* TaCrCo (Imma): r²SCAN electrons per atom (filled shells, Ta 5d) 4.0, band centre from the Fermi level (filled shells, Ta 5d) -2.44 eV, electrons per atom (filled shells, Cr 3d) 5.2, band centre from the Fermi level (filled shells, Cr 3d) -2.19 eV, electrons per atom (filled shells, Co 3d) 7.7, band centre from the Fermi level (filled shells, Co 3d) -2.55 eV
* YInO3/YGaO3 on a (001) SrTiO3 substrate: a dielectric-dependent hybrid+SOC (remark: this method failed a lab check: barrier for electrons) electron barrier from the first layer into the second 0.648 eV
* In2F3 (P-1): r²SCAN distance to the next valence band 1.86 eV
* Sr2Ir2Si2B (C2/m): r²SCAN mean Bader basin volume (Sr) 18.8 Å³, mean Bader basin volume (Ir) 27.1 Å³, mean Bader basin volume (Si) 19.9 Å³, mean Bader basin volume (B) 11.3 Å³
* LiSn4 (P-6m2), (20-21) surface: r²SCAN surface energy 0.3 J/m²
* P2/c YTaO4(001) on Fm-3m Cs2TeCl6(100): r²SCAN+rVV10 work of separation 0.35 J/m², shortest distance across 2.83 Å, interface dipole 1.69 eV
* FeGeO3 clinopyroxene (C2/c), (001) surface plane, 7.5 Å film: r²SCAN+rVV10 largest spin moment on one atom 3.542 μB
* Rb2CdZnP2 (P-6m2): r²SCAN+rVV10 hole mass (in the ab plane) 0.28 m_e
* ZnInCrS4 (Imma): r²SCAN rms displacement along one axis at 0 K (Zn) 0.047 Å, rms displacement along one axis at 0 K (In) 0.039 Å, rms displacement along one axis at 0 K (Cr) 0.042 Å, rms displacement along one axis at 0 K (S) 0.048 Å
* Ba2PtInO6 (Fm-3m): r²SCAN mean field temperature 199 K, Curie Weiss temperature 199 K, magnon bandwidth 136 meV
* In2SiS3 (P-1): r²SCAN+rVV10 rms displacement along one axis at 298 K (In) 0.192 Å, rms displacement along one axis at 298 K (Si) 0.131 Å, rms displacement along one axis at 298 K (S) 0.149 Å
* C4H14Cl4HgN2 (P21/c): r²SCAN+rVV10 mean phonon frequency (N) 690 cm-1, mean phonon frequency (H) 1727 cm-1, mean phonon frequency (Hg) 70 cm-1, mean phonon frequency (C) 814 cm-1, mean phonon frequency (Cl) 134 cm-1